NZP-type potassium zirconium phosphate by r²SCAN with spin–orbit coupling => spin-orbit-induced spin splitting in the valence band 0.00 meV, spin-splitting parameter α of the valence band 0.00 eV Å, conduction-band spin splitting Δ_c 0.00 meV, spin-splitting coefficient α_CB 0.00 eV Å
Ba2InRuO6 (Fm-3m, No. 225) by r2SCAN meta-GGA => m_e* (DOS) 3.0 mₑ, effective density of states in the conduction band at room temperature 1.3e+20 per cm³, energy of the next same-spin conduction band above the lowest conduction band 0.20 eV, hole effective mass m_h* 2.6 mₑ, m_dh* 3.2 mₑ, hole effective density of states (Nv) at room temperature 1.4e+20 per cm³
film of cubic Au (110) on orthorhombic Ca3AsN (100) by r²SCAN+rVV10 (remark: this method failed a lab check: work of separation) => work per unit area to separate the interface into two free surfaces 2.08 J m-2
Ba2ZrTiO6 (Fm-3m, No. 225) by r2SCAN meta-GGA => mean polar optical phonon energy 79 meV, ⟨ħω_ph⟩ 37 meV
ZrCu4Si2 (P4_2/mnm, No. 136) by r2SCAN meta-GGA => volume-normalized absorption cross section of a small nanosphere in water (400–700 nm) 15 μm²/μm³, volume-normalized absorption cross section of a small nanosphere in water (700–1350 nm) 6.1 μm²/μm³
non-crystalline Ni50W24Ta14B12 by r2SCAN meta-GGA (remark: a learned potential made the glass) => constant-volume specific heat (harmonic approximation, 100 K) 0.139 J g⁻¹ K⁻¹, constant-volume specific heat (harmonic approximation, 150 K) 0.180 J g⁻¹ K⁻¹, constant-volume specific heat (harmonic approximation, 200 K) 0.202 J g⁻¹ K⁻¹, constant-volume specific heat (harmonic approximation, 250 K) 0.216 J g⁻¹ K⁻¹, constant-volume specific heat (harmonic approximation, 300 K) 0.224 J g⁻¹ K⁻¹, constant-volume specific heat (harmonic approximation, 400 K) 0.234 J g⁻¹ K⁻¹
Na2PtC6N6 (P-31m), +1% biaxial strain in the (0001) plane by DFT (PBEsol) => volume 17.3 A^3/atom
Mn2FeGaN (C2/m) by r2SCAN meta-GGA => 46 component of the elastic stiffness tensor in Voigt notation 9.6 GPa
TaMo5HTe6I2 (P31) by r2SCAN meta-GGA => volume 25.8 A^3/atom
Bi7O5F11 (C2) by r2SCAN meta-GGA => powder SHG coefficient 0.66 pm/V, largest second-harmonic generation d coefficient for all-parallel polarisations 0.97 pm/V, nonlinear optical Miller delta δ_M 0.026 pm/V
LaPdZnPb2 (I-4m2, No. 119) by DFT (PBEsol) => calculated bandgap 0.00 eV
ordered Ga0.75Al0.25N (Pm, No. 6), Mg substituting for Ga (Mg_Ga), 1a site (0.5, 0, 0.67), most favorable growth conditions for the defect by r²SCAN with HSE06 band edges (remark: further charges may be stable) => formation energy E_f of the defect with charge 0 for a Fermi level at the top of the valence band 2.02 eV, formation energy E_f of the defect with charge -1 for a Fermi level at the top of the valence band 2.52 eV